Sc2FeGa4Sn2 (space group I4/mmm, tetragonal)
functional: HSE
energy of formation: -0.30 eV/atom

RuOs2 (space group Cmcm, orthorhombic)
functional: r²SCAN
shear modulus: 255 GPa
Young's modulus: 631 GPa

La6Cu2ZnAg3 (space group I4mm)
functional: HSE
density of states within about 0.4 eV of the Fermi level: 0.804 states/eV per atom

WMo(BO3)2 (space group R-3)
functional: r2SCAN+U
bulk modulus: 195 GPa

ordered ZnS0.6Se0.2Te0.2 (space group R3m, rhombohedral), -1.5% biaxial strain in the (10-10) plane
functional: r²SCAN
remark: without LO-TO splitting
top optical phonon: 344 cm-1

CeScBr6 (space group P-31m, trigonal)
functional: r2SCAN+rVV10
electron mass (along c): 4.5 m_e

corundum-type Mg4Ta2O9, Ta self-interstitial
functional: HSE
transition level above valence band (+4/+3): 3.70 eV
transition level below conduction band (+4/+3): 2.34 eV
transition level above valence band (+3/+2): 4.08 eV
transition level below conduction band (+3/+2): 1.96 eV

Pm-3m ZrRu(110) on P-4m2 Ga2AsP(100) [zincblende (110)]
functional: r2SCAN+rVV10
shortest distance across: 2.43 Å
interface dipole: -0.12 eV

Sc3TaO7 (space group C2221, orthorhombic), holes in the valence band
functional: HSE06 with spin–orbit coupling
Seebeck coefficient at 600 K (doping 1e+18 per cm³): 738 μV/K
Seebeck coefficient at 600 K (doping 1e+19 per cm³): 540 μV/K
Seebeck coefficient at 600 K (doping 1e+20 per cm³): 343 μV/K
Seebeck coefficient at 600 K (doping 1e+21 per cm³): 153 μV/K

Ba2ScO3F (space group I4mm, tetragonal), conduction-band electrons
functional: HSE06 with spin–orbit coupling
Seebeck coefficient at 900 K (doping 1e+18 per cm³): -560 μV/K
Seebeck coefficient at 900 K (doping 1e+19 per cm³): -363 μV/K
Seebeck coefficient at 900 K (doping 1e+20 per cm³): -177 μV/K
Seebeck coefficient at 900 K (doping 1e+21 per cm³): -66 μV/K

ordered In0.6Ga0.4As0.4Sb0.6 (space group R3m, rhombohedral)
functional: GAM
remark: without LO-TO splitting
top optical phonon: 222 cm-1

LiNb2O5 (space group Cmcm, orthorhombic)
functional: r²SCAN
mean phonon frequency: 363 cm-1
Debye temperature of the mean phonon frequency: 697 K
widest phonon gap: 51 cm-1
zero point energy: 67.6 meV/atom
isochoric specific heat at 298 K: 0.557 J/(g K)

SrCa5O6 (space group C2/m, monoclinic), La replacing Sr, in the growth that favours it most
functional: r2SCAN with HSE06 band edges
formation energy with Fermi level at valence band top (charge +1): -3.98 eV
formation energy with Fermi level at valence band top (charge 0): 1.18 eV

LaScZn2 (space group P4/mmm)
functional: AM05
remark: doubtful: it includes the strain energy of another functional's geometry
energy of formation: -0.25 eV/atom

In(101) in contact with CrB-structured VB(111)
functional: r2SCAN+rVV10
work of separation: 2.08 J/m²
work of adhesion (at most twice the metal's surface energy): 1.03 J/m²
contact angle: 0 degrees
spacing: 2.02 Å

cubic Ti3Sb
functional: GGA-PBEsol
energy of formation: -0.44 eV/atom